{"formula": "orthorhombic Pt3PdSi4", "sg": "Pmc2_1", "xc": "MACE-MPA-0 (machine-learned potential)", "unit cell volume [Å³]": 241.3, "number of formula units Z": 2}
{"formula": "tetragonal Ba2HfTiO6", "sg": "P4/mmm", "xc": "DFT (LDA)", "remark": "doubtful: the cells may differ in a second way, such as a distortion that only some of them made, so their differences needn't come from the stated change", "unit cell volume (10 atoms) [Å³]": 131.8}
{"formula": "orthorhombic Sr2(VO)3(SeO3)5", "sg": "Pnma", "xc": "HSE06+D3", "unit cell volume [Å³]": 1568, "number of formula units Z": 4}
{"formula": "Ba2ZrPdO6", "sg": "Fm-3m", "xc": "PET-OMAD-S (machine-learned potential)", "unit cell volume (Z = 4) [Å³]": 540.3}
{"formula": "MAX-phase Zr2GaC", "xc": "DFT-r2SCAN", "unit cell volume (Z = 2) [Å³]": 136.1}
{"formula": "cubic Si3P2S3", "sg": "Fm-3m", "xc": "DFT-r2SCAN", "unit cell volume (128 atoms) [Å³]": 3686}
{"formula": "AgZn5C3", "sg": "P-3", "xc": "DFT-r2SCAN", "unit cell volume [Å³]": 944.6, "number of atoms in the cell": 72, "volume per atom [Å³]": 13.12}
{"formula": "Mn4Co3Ni", "sg": "Fmm2", "xc": "DFT-r2SCAN", "unit cell volume (Z = 4) [Å³]": 324.1}
{"formula": "triclinic Ag2Zn2In2Se3S3", "sg": "P1", "xc": "r2SCANh", "unit cell volume [Å³]": 292.1, "number of formula units Z": 1, "volume per atom [Å³]": 24.35}
{"formula": "CuVO4", "sg": "Imma", "xc": "r2SCAN+U+rVV10", "unit cell volume (24 atoms) [Å³]": 255.1, "volume per atom [Å³]": 10.63}
{"formula": "tetragonal Gd3Co2P5", "sg": "I4/mmm", "xc": "DFT-r2SCAN", "unit cell volume [Å³]": 367.8, "number of atoms in the cell": 20}
{"formula": "LuSc2InGaN5", "sg": "Imm2", "xc": "DFT-HSE06", "unit cell volume [Å³]": 232.9, "number of atoms in the cell": 20, "volume per atom [Å³]": 11.65}
{"formula": "trigonal Sn3Sb2Se6", "sg": "P-31m", "xc": "DFT-PBEsol", "unit cell volume (Z = 1) [Å³]": 307.2}
{"formula": "tetragonal BaTiO3", "sg": "P4mm", "xc": "optB88-vdW", "unit cell volume [Å³]": 65.98, "number of formula units Z": 1}
{"formula": "tetragonal Rb2LiTeI", "sg": "P4/nmm", "xc": "DFT-r2SCAN", "unit cell volume [Å³]": 398.4, "number of atoms in the cell": 10}
{"formula": "AgTi8P4S8", "sg": "R-3m", "xc": "DFT-r2SCAN", "unit cell volume (hexagonal axes) [Å³]": 1152, "number of formula units Z": 3}